Computed values

Calculations on Mn2FeGe (manganese iron germanide) in F-43m with r²SCAN yield a magnetic moment of 0.00 μB/atom.
With r²SCAN, we obtain for LaRhAl4Si2 (lanthanum rhodium aluminum silicide) in P4/mmm a wavelength of the reflectance dip of 410 nm and a reflectance at the local minimum of the reflection spectrum of 49 %.
With PBEsol, we obtain for intermetallic W2CuPt in P4/mmm a formation energy per atom of 0.08 eV per atom.
With PBEsol, we obtain for Li6H2ClF3 in Cm (remark: without LO-TO splitting) a highest phonon wavenumber at q = 0 (without LO–TO splitting) of 997 cm⁻¹.